Simulation summary

When Ca2GaMoO6 (P21/c) is calculated with r2SCAN+U, the m* of holes at 23° from the normal to (001) is 4.8 m_e, the hole effective mass at 12° from [10−1] is 9.5 m_e and the m_h* along b is 9.9 m_e.
When LaAg2F11 (#72) is calculated with DFT (r2SCAN), the m_h* along b is 3.8 m_e, the m_h* along a is 3.8 m_e and the hole effective mass along [001] is 42 m_e.
We ran r2SCAN+rVV10 on GdInCl6 (#5) and found that its m* of holes at 13° from the normal to (001) is 1.2 m_e, its hole eff. mass (13° from a) is 5.7 m_e and its m_h* along b is 15 m_e.
When Mg3PtH6 (#36) is calculated with DFT (r2SCAN), the m_h* along a is 0.37 m_e, the m_h* along b is 1.2 m_e and the hole effective mass along [001] is 2.4 m_e.
We ran DFT (r2SCAN) on Li2CdGeCl6 (#146) and found that its ab-plane hole mass is 3.4 m_e and its hole effective mass along [001] is 3.0 m_e.
We ran r2SCAN+rVV10 on C30H38N6O4 (#2) and found that its effective mass of holes at 9° to the bc-plane normal is 11 m_e and its m_h* (3° from b) is 22 m_e.
We ran DFT (r2SCAN) on PuMnBe2H8 (#162) and found that its ab-plane hole mass is 2.5 m_e and its hole effective mass along [001] is 5.0 m_e.
We ran DFT (r2SCAN) on MgP6N12H4 (#64) and found that its hole effective mass along [001] is 1.2 m_e, its m_h* along a is 2.4 m_e and its m_h* along b is 7.2 m_e.
When Li3BaCrN3 (R-3) is calculated with DFT (r2SCAN), the ab-plane hole mass is 2.5 m_e and the hole effective mass along [001] is 2.8 m_e.
When BaCu2(AsO4)2 (#14) is calculated with DFT (r2SCAN), the m_h* along b is 6.2 m_e, the m* of holes at 2° from the normal to (001) is 8.8 m_e and the hole eff. mass (2° from a) is 26 m_e.
When Tl3PaPu3Se8 (#166) is calculated with r2SCAN+rVV10, the ab-plane hole mass is 25 m_e.
We ran r2SCAN+U on CoFeF4 (#14) and found that its m*_h (∥ [101]) is 36 m_e.
When MgTiNi2Bi2 (#122) is calculated with DFT (r2SCAN), the ab-plane hole mass is 0.85 m_e and the hole effective mass along [001] is 0.66 m_e.
When Tl2CaGeCl6 (#148) is calculated with r2SCAN+rVV10, the ab-plane hole mass is 1.7 m_e and the hole effective mass along [001] is 1.5 m_e.
We ran DFT (r2SCAN) on CaAl2Sb2O7 (#155) and found that its ab-plane hole mass is 4.5 m_e and its hole effective mass along [001] is 1.2 m_e.
When K2LiSbS4 (#121) is calculated with r2SCAN+rVV10, the ab-plane hole mass is 1.7 m_e and the hole effective mass along [001] is 3.6 m_e.